Simulation summary

- Ru2HfGa [P4/mmm]: r²SCAN enthalpy of formation -0.65 eV per atom
- beta-Tb: r²SCAN (remark: 4f moments left out) total magnetic moment per atom 0.00 μB per atom; vs lab value: Tb (hcp, P63/mmc): saturation moment per atom = 9.3 μB
- LiC5H3O2N4·2H2O [P1, No. 1], hole carriers: HSE06 + SOC (remark: The holes are so heavy that they may hop rather than move in bands, which the calculation assumes) Seebeck coefficient at room temperature and a carrier concentration of 1e+18 cm⁻³ 720 μV/K, Seebeck coefficient at room temperature and a carrier concentration of 1e+19 cm⁻³ 522 μV/K, Seebeck coefficient at room temperature and a carrier concentration of 1e+20 cm⁻³ 326 μV/K, Seebeck coefficient at room temperature and a carrier concentration of 1e+21 cm⁻³ 142 μV/K
- Au2IrLa5N [Cmc21, No. 36]: r²SCAN ρ × λ (worst axis) 55.1 ×10⁻¹⁶ Ω m²